Within a dielectric-dependent hybrid + spin-orbit coupling, β-Al1.25Ga0.75O3/β-AlIn0.25Ga0.75O3 on β-Al1.25In0.25Ga0.5O3(010) is found to have a CBM of β-AlIn0.25Ga0.75O3 relative to β-Al1.25Ga0.75O3 of -0.715 eV, a computed band gap Eg of β-Al1.25Ga0.75O3 of 6.545 eV and a computed band gap Eg of β-AlIn0.25Ga0.75O3 of 5.836 eV.